Simulation summary

When monoclinic ScVO4 (space group P2/c, #13) is calculated with PET-OMAD-S+D3(BJ) (machine-learned potential), the cell volume V is 118.0 Å³ and the number of atoms in the cell is 12.
When orthorhombic VPN3 (space group Amm2, #38) is calculated with r2SCAN meta-GGA, the unit cell volume is 122.7 Å³ and the number of formula units Z is 2.
We ran DFT (PBEsol) on ZrTiSi (space group P4/nmm) and found that its unit cell volume (Z = 2) is 102.9 Å³.
We ran r2SCAN meta-GGA on Sc2Bi (space group P4/nmm) and found that its unit cell volume (Z = 2) is 147.2 Å³.